Computed values

Q: What does r²SCAN+U shifted to the HSE06 gap give for CrP3O9 (P21/c)?
A: The optical absorption edge at 1 μm⁻¹ (direct transitions only) is 5.34 eV, the theoretical onset energy in excess of the band gap E_g is 0.00 eV, the optical absorption edge at 10 μm⁻¹ (direct transitions only) is 6.94 eV, the absorption coefficient at 589 nm from direct transitions is 0.00 per μm and the ideal solar cell efficiency for a 0.5 μm thick absorber with direct absorption only is 0.0 %.

Task: estimate the r²SCAN+rVV10 shifted to the HSE06 gap result for ordered Ba0.25Sr0.75Cl2 (I4/mmm).
Answer: optical absorption edge at 1 μm⁻¹ (direct transitions only) 6.96 eV, theoretical onset energy in excess of the band gap E_g 0.35 eV, optical absorption edge at 10 μm⁻¹ (direct transitions only) 7.43 eV, absorption coefficient at 589 nm from direct transitions 0.00 per μm and ideal solar cell efficiency for a 0.5 μm thick absorber with direct absorption only 0.0 %

Task: estimate the r²SCAN shifted to the HSE06 gap result for CaMnOSe (Cmc21).
Answer: optical absorption edge at 1 μm⁻¹ (direct transitions only) 3.36 eV, theoretical onset energy in excess of the band gap E_g 0.11 eV, optical absorption edge at 10 μm⁻¹ (direct transitions only) 3.61 eV, absorption coefficient at 589 nm from direct transitions 0.00 per μm and ideal solar cell efficiency for a 0.5 μm thick absorber with direct absorption only 2.0 %

Q: What does r²SCAN+rVV10 shifted to the HSE06 gap give for C8H12CoN2O4S (Pmc21)?
A: The optical absorption edge at 1 μm⁻¹ (direct transitions only) is 6.07 eV, the theoretical onset energy in excess of the band gap E_g is 1.37 eV, the optical absorption edge at 10 μm⁻¹ (direct transitions only) is 7.54 eV, the absorption coefficient at 589 nm from direct transitions is 0.00 per μm and the ideal solar cell efficiency for a 0.5 μm thick absorber with direct absorption only is 0.0 %.

Task: estimate the r²SCAN+rVV10 shifted to the HSE06 gap result for C13H9CoN5O5 (C2/c).
Answer: optical absorption edge at 1 μm⁻¹ (direct transitions only) 3.99 eV, theoretical onset energy in excess of the band gap E_g 0.14 eV, optical absorption edge at 10 μm⁻¹ (direct transitions only) 5.63 eV, absorption coefficient at 589 nm from direct transitions 0.00 per μm and ideal solar cell efficiency for a 0.5 μm thick absorber with direct absorption only 0.0 %

Q: What does r²SCAN+U shifted to the HSE06 gap give for Cs2U2O5F2 (C2/m)?
A: The optical absorption edge at 1 μm⁻¹ (direct transitions only) is 3.87 eV, the theoretical onset energy in excess of the band gap E_g is 0.65 eV, the optical absorption edge at 10 μm⁻¹ (direct transitions only) is 5.07 eV, the absorption coefficient at 589 nm from direct transitions is 0.00 per μm and the ideal solar cell efficiency for a 0.5 μm thick absorber with direct absorption only is 0.6 %.

Task: estimate the r²SCAN shifted to the HSE06 gap result for RaZr(AsO4)2 (C2/m).
Answer: optical absorption edge at 1 μm⁻¹ (direct transitions only) 6.31 eV, theoretical onset energy in excess of the band gap E_g 0.47 eV, optical absorption edge at 10 μm⁻¹ (direct transitions only) 6.80 eV, absorption coefficient at 589 nm from direct transitions 0.00 per μm and ideal solar cell efficiency for a 0.5 μm thick absorber with direct absorption only 0.0 %

Task: estimate the r²SCAN+rVV10 shifted to the HSE06 gap result for C13H13NO2S (P21).
Answer: optical absorption edge at 1 μm⁻¹ (direct transitions only) 3.29 eV, theoretical onset energy in excess of the band gap E_g 0.00 eV, optical absorption edge at 10 μm⁻¹ (direct transitions only) 3.43 eV, absorption coefficient at 589 nm from direct transitions 0.00 per μm and ideal solar cell efficiency for a 0.5 μm thick absorber with direct absorption only 2.3 %

Task: estimate the r²SCAN shifted to the HSE06 gap result for Gd3MnGaS7 (P63).
Answer: optical absorption edge at 1 μm⁻¹ (direct transitions only) 2.87 eV, theoretical onset energy in excess of the band gap E_g 0.08 eV, optical absorption edge at 10 μm⁻¹ (direct transitions only) 3.21 eV, absorption coefficient at 589 nm from direct transitions 0.00 per μm and ideal solar cell efficiency for a 0.5 μm thick absorber with direct absorption only 5.9 %

Q: What does r²SCAN+rVV10 shifted to the HSE06 gap give for C22H28Br2N4O2PtS2 (P-1)?
A: The optical absorption edge at 1 μm⁻¹ (direct transitions only) is 3.26 eV, the theoretical onset energy in excess of the band gap E_g is 0.01 eV, the absorption coefficient at 589 nm from direct transitions is 0.00 per μm and the ideal solar cell efficiency for a 0.5 μm thick absorber with direct absorption only is 2.4 %.

Task: estimate the r²SCAN shifted to the HSE06 gap result for LiBaPuO5 (C2/c).
Answer: optical absorption edge at 1 μm⁻¹ (direct transitions only) 3.36 eV, theoretical onset energy in excess of the band gap E_g 0.24 eV, optical absorption edge at 10 μm⁻¹ (direct transitions only) 3.53 eV, absorption coefficient at 589 nm from direct transitions 0.00 per μm and ideal solar cell efficiency for a 0.5 μm thick absorber with direct absorption only 2.0 %

Q: What does r²SCAN+rVV10 shifted to the HSE06 gap give for C8H4O4Zn (P21/c)?
A: The optical absorption edge at 1 μm⁻¹ (direct transitions only) is 4.76 eV, the theoretical onset energy in excess of the band gap E_g is 0.00 eV, the optical absorption edge at 10 μm⁻¹ (direct transitions only) is 4.98 eV, the absorption coefficient at 589 nm from direct transitions is 0.00 per μm and the ideal solar cell efficiency for a 0.5 μm thick absorber with direct absorption only is 0.0 %.

Q: What does r²SCAN shifted to the HSE06 gap give for K3NaH4 (Cmmm)?
A: The optical absorption edge at 1 μm⁻¹ (direct transitions only) is 4.23 eV, the theoretical onset energy in excess of the band gap E_g is 0.17 eV, the optical absorption edge at 10 μm⁻¹ (direct transitions only) is 4.53 eV, the absorption coefficient at 589 nm from direct transitions is 0.00 per μm and the ideal solar cell efficiency for a 0.5 μm thick absorber with direct absorption only is 0.0 %.

Task: estimate the r²SCAN shifted to the HSE06 gap + spin-orbit coupling result for Na2SrPbBr6 (R3).
Answer: optical absorption edge at 1 μm⁻¹ (direct transitions only) 4.02 eV, theoretical onset energy in excess of the band gap E_g 0.02 eV, optical absorption edge at 10 μm⁻¹ (direct transitions only) 4.02 eV, absorption coefficient at 589 nm from direct transitions 0.00 per μm and ideal solar cell efficiency for a 0.5 μm thick absorber with direct absorption only 0.0 %

Q: What does r²SCAN+rVV10 shifted to the HSE06 gap give for Np2SnCl8 (C2/m)?
A: The optical absorption edge at 1 μm⁻¹ (direct transitions only) is 3.13 eV, the theoretical onset energy in excess of the band gap E_g is 0.11 eV, the optical absorption edge at 10 μm⁻¹ (direct transitions only) is 4.59 eV, the absorption coefficient at 589 nm from direct transitions is 0.00 per μm and the ideal solar cell efficiency for a 0.5 μm thick absorber with direct absorption only is 2.9 %.

Q: What does r²SCAN+rVV10 shifted to the HSE06 gap give for AgInBr4 (P-42c)?
A: The optical absorption edge at 1 μm⁻¹ (direct transitions only) is 3.32 eV, the theoretical onset energy in excess of the band gap E_g is 0.02 eV, the optical absorption edge at 10 μm⁻¹ (direct transitions only) is 4.14 eV, the absorption coefficient at 589 nm from direct transitions is 0.00 per μm and the ideal solar cell efficiency for a 0.5 μm thick absorber with direct absorption only is 2.1 %.

Q: What does r²SCAN shifted to the HSE06 gap give for AlCm3S6 (Cmc21)?
A: The optical absorption edge at 1 μm⁻¹ (direct transitions only) is 3.30 eV, the theoretical onset energy in excess of the band gap E_g is 0.22 eV, the optical absorption edge at 10 μm⁻¹ (direct transitions only) is 3.58 eV, the absorption coefficient at 589 nm from direct transitions is 0.00 per μm and the ideal solar cell efficiency for a 0.5 μm thick absorber with direct absorption only is 2.4 %.

Q: What does r²SCAN+U+rVV10 shifted to the HSE06 gap give for RbMnNpBr6 (P-31c)?
A: The optical absorption edge at 1 μm⁻¹ (direct transitions only) is 4.64 eV, the theoretical onset energy in excess of the band gap E_g is 0.88 eV, the optical absorption edge at 10 μm⁻¹ (direct transitions only) is 4.91 eV, the absorption coefficient at 589 nm from direct transitions is 0.00 per μm and the ideal solar cell efficiency for a 0.5 μm thick absorber with direct absorption only is 0.1 %.

Task: estimate the r²SCAN+rVV10 shifted to the HSE06 gap result for Ag2ZnI4 (I-42m).
Answer: optical absorption edge at 1 μm⁻¹ (direct transitions only) 3.21 eV, theoretical onset energy in excess of the band gap E_g 0.04 eV, optical absorption edge at 10 μm⁻¹ (direct transitions only) 4.22 eV, absorption coefficient at 589 nm from direct transitions 0.00 per μm and ideal solar cell efficiency for a 0.5 μm thick absorber with direct absorption only 2.6 %

Task: estimate the r²SCAN+rVV10 shifted to the HSE06 gap result for RbScCl4 (Pbcn).
Answer: optical absorption edge at 1 μm⁻¹ (direct transitions only) 5.70 eV, theoretical onset energy in excess of the band gap E_g 0.10 eV, optical absorption edge at 10 μm⁻¹ (direct transitions only) 5.77 eV, absorption coefficient at 589 nm from direct transitions 0.00 per μm and ideal solar cell efficiency for a 0.5 μm thick absorber with direct absorption only 0.0 %

Q: What does r²SCAN+rVV10 shifted to the HSE06 gap give for C4H8ClN5 (P-1)?
A: The optical absorption edge at 1 μm⁻¹ (direct transitions only) is 4.89 eV, the theoretical onset energy in excess of the band gap E_g is 0.08 eV, the optical absorption edge at 10 μm⁻¹ (direct transitions only) is 5.18 eV, the absorption coefficient at 589 nm from direct transitions is 0.00 per μm and the ideal solar cell efficiency for a 0.5 μm thick absorber with direct absorption only is 0.0 %.

Q: What does r²SCAN shifted to the HSE06 gap give for Cs2Li2B2P4O15 (P-1)?
A: The optical absorption edge at 1 μm⁻¹ (direct transitions only) is 8.34 eV, the theoretical onset energy in excess of the band gap E_g is 1.00 eV, the optical absorption edge at 10 μm⁻¹ (direct transitions only) is 9.17 eV, the absorption coefficient at 589 nm from direct transitions is 0.00 per μm and the ideal solar cell efficiency for a 0.5 μm thick absorber with direct absorption only is 0.0 %.

Q: What does r²SCAN shifted to the HSE06 gap give for LuP5O14 (C2/c)?
A: The optical absorption edge at 1 μm⁻¹ (direct transitions only) is 8.34 eV, the theoretical onset energy in excess of the band gap E_g is 0.87 eV, the optical absorption edge at 10 μm⁻¹ (direct transitions only) is 8.93 eV, the absorption coefficient at 589 nm from direct transitions is 0.00 per μm and the ideal solar cell efficiency for a 0.5 μm thick absorber with direct absorption only is 0.0 %.

Task: estimate the r²SCAN shifted to the HSE06 gap result for CeAgO(AsO4) (C2/c).
Answer: optical absorption edge at 1 μm⁻¹ (direct transitions only) 3.47 eV, theoretical onset energy in excess of the band gap E_g 0.20 eV, optical absorption edge at 10 μm⁻¹ (direct transitions only) 3.58 eV, absorption coefficient at 589 nm from direct transitions 0.00 per μm and ideal solar cell efficiency for a 0.5 μm thick absorber with direct absorption only 1.5 %

Q: What does r²SCAN shifted to the HSE06 gap give for NaErP2S6 (P-1) (remark: 4f levels left out)?
A: The optical absorption edge at 1 μm⁻¹ (direct transitions only) is 3.77 eV, the theoretical onset energy in excess of the band gap E_g is 0.21 eV, the optical absorption edge at 10 μm⁻¹ (direct transitions only) is 4.22 eV, the absorption coefficient at 589 nm from direct transitions is 0.00 per μm and the ideal solar cell efficiency for a 0.5 μm thick absorber with direct absorption only is 0.4 %.

Task: estimate the r²SCAN shifted to the HSE06 gap result for Y3GaO6 (Cmc21).
Answer: optical absorption edge at 1 μm⁻¹ (direct transitions only) 5.70 eV, theoretical onset energy in excess of the band gap E_g 0.25 eV, optical absorption edge at 10 μm⁻¹ (direct transitions only) 6.30 eV, absorption coefficient at 589 nm from direct transitions 0.00 per μm and ideal solar cell efficiency for a 0.5 μm thick absorber with direct absorption only 0.0 %

Q: What does r²SCAN shifted to the HSE06 gap give for Sm2OS2 (P21/c) (remark: 4f levels left out)?
A: The optical absorption edge at 1 μm⁻¹ (direct transitions only) is 3.50 eV, the theoretical onset energy in excess of the band gap E_g is 0.14 eV, the optical absorption edge at 10 μm⁻¹ (direct transitions only) is 3.96 eV, the absorption coefficient at 589 nm from direct transitions is 0.00 per μm and the ideal solar cell efficiency for a 0.5 μm thick absorber with direct absorption only is 1.2 %.

Task: estimate the r²SCAN+rVV10 shifted to the HSE06 gap result for C10H16Cl4CuN2 (P1).
Answer: optical absorption edge at 1 μm⁻¹ (direct transitions only) 3.08 eV, theoretical onset energy in excess of the band gap E_g 0.18 eV, optical absorption edge at 10 μm⁻¹ (direct transitions only) 3.95 eV, absorption coefficient at 589 nm from direct transitions 0.00 per μm and ideal solar cell efficiency for a 0.5 μm thick absorber with direct absorption only 2.4 %

Q: What does r²SCAN+rVV10 shifted to the HSE06 gap give for (NH4)2InF5 (C2/c)?
A: The optical absorption edge at 1 μm⁻¹ (direct transitions only) is 7.65 eV, the theoretical onset energy in excess of the band gap E_g is 0.39 eV, the optical absorption edge at 10 μm⁻¹ (direct transitions only) is 8.20 eV, the absorption coefficient at 589 nm from direct transitions is 0.00 per μm and the ideal solar cell efficiency for a 0.5 μm thick absorber with direct absorption only is 0.0 %.

Q: What does r²SCAN shifted to the HSE06 gap give for YRhF6 (R-3)?
A: The optical absorption edge at 1 μm⁻¹ (direct transitions only) is 4.58 eV, the theoretical onset energy in excess of the band gap E_g is 0.09 eV, the optical absorption edge at 10 μm⁻¹ (direct transitions only) is 7.81 eV, the absorption coefficient at 589 nm from direct transitions is 0.00 per μm and the ideal solar cell efficiency for a 0.5 μm thick absorber with direct absorption only is 0.0 %.

Task: estimate the r²SCAN+rVV10 shifted to the HSE06 gap result for C26H38Ge2N4 (P-1).
Answer: optical absorption edge at 1 μm⁻¹ (direct transitions only) 3.43 eV, theoretical onset energy in excess of the band gap E_g 0.36 eV, optical absorption edge at 10 μm⁻¹ (direct transitions only) 3.43 eV, absorption coefficient at 589 nm from direct transitions 0.00 per μm and ideal solar cell efficiency for a 0.5 μm thick absorber with direct absorption only 1.4 %

Q: What does r²SCAN+U+rVV10 shifted to the HSE06 gap give for Rb2CrBr2Cl2 (Cmce)?
A: The optical absorption edge at 1 μm⁻¹ (direct transitions only) is 2.86 eV, the theoretical onset energy in excess of the band gap E_g is 0.00 eV, the optical absorption edge at 10 μm⁻¹ (direct transitions only) is 2.89 eV, the absorption coefficient at 589 nm from direct transitions is 0.00 per μm and the ideal solar cell efficiency for a 0.5 μm thick absorber with direct absorption only is 6.1 %.